DFT results

According to r²SCAN+U, NaCoPaO4 [Imma] has an effective electron mass in the b direction of 4.1 mₑ and an electron mass parallel to the a-axis of 31 mₑ.
At the DFT-r2SCAN level, CsLuW2O8 [P2/c] shows an electron effective mass at 4° from c* of 3.2 mₑ, an effective electron mass in the b direction of 5.1 mₑ and an electron mass 4° off the a-axis of 12 mₑ.